Formula  Symmetry  Theory  Result
AlHf4  No. 87  HISS  unit cell volume 213.3 Å³; number of formula units Z 2; volume per atom 21.33 Å³
XeF3  No. 14  r²SCAN+D3(BJ)  unit cell volume (Z = 4) 293.1 Å³
In2CuVS4  Amm2  DFT-LDA  unit cell volume 343.8 Å³; number of formula units Z 2
thorium silicate  No. 14  r²SCAN+rVV10  unit cell volume 295.7 Å³; number of formula units Z 4
SrAu5Cd  I-4m2  r²SCAN  unit cell volume 288.8 Å³; number of atoms in the cell 14
RuCoSi4  R-3m  vdW-DF-cx  unit cell volume (hexagonal axes) 250.2 Å³; number of formula units Z 3
As4SOSe4  No. 8  HSE06+D3(BJ)  unit cell volume (Z = 2) 427.8 Å³; volume per atom 21.39 Å³
BaHfP2  C2/m  r²SCAN+D3(BJ)+SOC  unit cell volume 193.4 Å³; number of formula units Z 2
Ga4PNSb2  No. 38  GGA-PBEsol  unit cell volume 341.9 Å³; number of atoms in the cell 16
AlW  No. 227  PET-OMAD-S (machine-learned potential)  unit cell volume 240.5 Å³; number of atoms in the cell 16; volume per atom 15.03 Å³
Li4KNBr2  No. 166  GGA-PBEsol  unit cell volume (hexagonal axes) 428.1 Å³; number of formula units Z 3; volume per atom 17.84 Å³
BiZn2Au  No. 11  r²SCAN+rVV10  unit cell volume (Z = 20) 1634 Å³